DFT results

hexagonal Ti2Zr3Si3 [P63/mcm, no. 193] by PBEsol, harmonic, at constant volume → harmonic heat capacity at 298 K by PBEsol 176.8 J/(mol K)
orthorhombic Al4CoCe [Pmma, no. 51] by PBEsol, harmonic, at constant volume → harmonic heat capacity at 298 K by PBEsol 133.8 J/(mol K)
cubic AlFe3 [Fm-3m, no. 225] by PBEsol, harmonic, at constant volume → harmonic heat capacity at 298 K by PBEsol 88.4 J/(mol K)
ilmenite-type VCuO3 [R-3, no. 148] by PBEsol, harmonic, at constant volume → harmonic heat capacity at 298 K by PBEsol 96.5 J/(mol K)